Calculated properties

Compound; Symmetry; Functional; Remark; Magnetic moment [μB/formula unit]
monoclinic Hg₂Mn₃O₈; C2/m; GGA-PBEsol; other calculations of this phase find no net moment; 9.00
Ta2Al3Co3; C222; GGA-PBEsol; another spin order may be lower; 0.96
CoPt; R-3m; r²SCAN; -; 2.2
KAgMnI4; I-4; r2SCAN+U+rVV10; -; 0.00